Ga3InAl2N3Sb3 (space group P31m) / PBEsol / unit cell volume (12 atoms) 235.4 Å³
Fe2VAl (space group Cmmm) / r2SCAN / unit cell volume 181.9 Å³ / number of formula units Z 4
C14H13BrHgI2N4 (space group P-1) / r²SCAN+rVV10 / volume of the unit cell (70 atoms) 896.0 Å³ / volume per atom 12.80 Å³
In3Ru (space group P42/mnm) / PBEsol / unit cell volume (Z = 4) 352.8 Å³
SiGe (space group Pmma) / SCAN / volume of the conventional unit cell 85.26 Å³ / number of atoms in the cell 4 / volume per atom 21.31 Å³
HgCdMgS3 (space group Cm) / PET-MAD-S 1.6+D3(BJ) (machine-learned potential) / unit cell volume 291.3 Å³ / number of atoms in the cell 12
Sn4CuPd (space group P4/mmm) / PBEsol / unit cell volume (Z = 1) 132.0 Å³
Ti4Se7S (space group Cm) / rVV10 / cell volume V 541.3 Å³ / number of formula units Z 2
Al3BN2P2 (space group P-4m2) / PBEsol / cell volume (8 atoms) 102.7 Å³ / volume per atom 12.84 Å³
HgPbSeTe (space group P3m1) / PET-OMat-S (machine-learned potential) / conventional cell volume (Z = 1) 157.1 Å³
cubic TiC / r2SCAN / cell volume 81.05 Å³ / number of formula units Z 4
In3Mg2Sr3 (space group Immm) / r2SCAN / unit cell volume 481.0 Å³ / number of atoms in the cell 16
CsSbF4 (space group Pbam) / r2SCAN / volume of the conventional unit cell (48 atoms) 958.1 Å³
ZnCdMgTe3 (space group P3m1) / PBEsol / unit cell volume (Z = 1) 190.8 Å³ / volume per atom 31.80 Å³
Cs2ClBr (space group C2/m) / PET-OMat-S (machine-learned potential) / conventional cell volume (16 atoms) 758.5 Å³
FePO4 (space group Pnma) / r2SCAN / unit cell volume (24 atoms) 410.9 Å³ / volume per atom 17.12 Å³